Crystal & Space group & Method & Result & measured \\
\hline
Ta$_{3}$TiC$_{2}$Pb$_{2}$ & P3m1 & DFT (PBEsol) & elastic constant C$_{33}$ 244.4 GPa; elastic constant C$_{44}$ 80.17 GPa; ν$_{H}$ 0.285; isotropic aggregate V$_{P}$ 4.435 km/s; shear sound speed (polycrystalline) 2.432 km/s; elastic Debye temperature θ$_{D}$ 321.5 K & - \\
Rh$_{6}$MgSiAs$_{3}$ & P$\bar{6}$m2 & hybrid DFT (HSE06) & elastic constant C$_{33}$ 278.2 GPa; elastic constant C$_{44}$ 65.60 GPa; ν$_{H}$ 0.341 & - \\
zinc-blende ZnSe & F-43m & optB86b-vdW & elastic constant C$_{33}$ 82.8 GPa; elastic constant C$_{44}$ 37.6 GPa; elastic constant C$_{66}$ 37.6 GPa & C44 39.2 GPa (zinc blende) \\
HfTa$_{3}$Nb$_{2}$Ru$_{6}$ intermetallic & P4mm & DFT (r2SCAN) & elastic constant C$_{33}$ 329.9 GPa; elastic constant C$_{44}$ 76.54 GPa; ν$_{H}$ 0.342; isotropic aggregate V$_{P}$ 5.196 km/s; shear sound speed (polycrystalline) 2.547 km/s; elastic Debye temperature θ$_{D}$ 338.1 K & - \\